First-principles data

1. Sr3Sn2As4 [C2/c]: r2SCAN+rVV10 principal EFG component Vzz at the Sn site -11.4 ×10²¹ V/m², EFG asymmetry parameter η at the Sn site 0.47
2. Ca2Ru2C3 [P21/c]: r²SCAN principal EFG component Vzz at the Ca site 3.38 ×10²¹ V/m², EFG asymmetry parameter η at the Ca site 0.93, Ca quadrupolar coupling magnitude 3.34 MHz, maximum calcium nuclear quadrupole resonance (NQR) frequency 0.649 MHz, principal EFG component Vzz at the Ru site 8.12 ×10²¹ V/m², EFG asymmetry parameter η at the Ru site 0.55
3. CaSc3Al8 [R3m]: r²SCAN principal EFG component Vzz at the Ca site -0.12 ×10²¹ V/m², EFG asymmetry parameter η at the Ca site 0.00, Ca quadrupolar coupling magnitude 0.123 MHz, maximum calcium nuclear quadrupole resonance (NQR) frequency 0.026 MHz
4. HgCo(CO3)2 [No. 148]: r2SCAN+U principal EFG component Vzz at the Co site 10.2 ×10²¹ V/m², EFG asymmetry parameter η at the Co site 0.01, Co quadrupolar coupling magnitude 104 MHz, maximum cobalt nuclear quadrupole resonance (NQR) frequency 22.2 MHz, EFG asymmetry parameter η at the C site 0.00
5. Cr(SO4)2Cl [No. 12]: r2SCAN+U+rVV10 principal EFG component Vzz at the Cr site -2.57 ×10²¹ V/m², EFG asymmetry parameter η at the Cr site 0.44, Cr quadrupolar coupling magnitude 9.31 MHz, maximum chromium nuclear quadrupole resonance (NQR) frequency 4.80 MHz, principal EFG component Vzz at the S site -4.18 ×10²¹ V/m², EFG asymmetry parameter η at the S site 0.15
6. YInGe2 [No. 123]: r²SCAN principal EFG component Vzz at the Y site -1.98 ×10²¹ V/m², EFG asymmetry parameter η at the Y site 0.00, principal EFG component Vzz at the In site 7.83 ×10²¹ V/m², EFG asymmetry parameter η at the In site 0.00, In quadrupolar coupling magnitude 146 MHz, maximum indium nuclear quadrupole resonance (NQR) frequency 24.4 MHz
7. VW2MnB4 [No. 25]: r²SCAN principal EFG component Vzz at the V site 0.70 ×10²¹ V/m², EFG asymmetry parameter η at the V site 0.19, V quadrupolar coupling magnitude 0.881 MHz, maximum vanadium nuclear quadrupole resonance (NQR) frequency 0.188 MHz, principal EFG component Vzz at the Mn site -1.25 ×10²¹ V/m², EFG asymmetry parameter η at the Mn site 0.85
8. Mg2CoSn2 [No. 15]: r²SCAN principal EFG component Vzz at the Mg site 1.13 ×10²¹ V/m², EFG asymmetry parameter η at the Mg site 0.38, Mg quadrupolar coupling magnitude 5.45 MHz, maximum magnesium nuclear quadrupole resonance (NQR) frequency 1.59 MHz, principal EFG component Vzz at the Co site -4.15 ×10²¹ V/m², EFG asymmetry parameter η at the Co site 0.74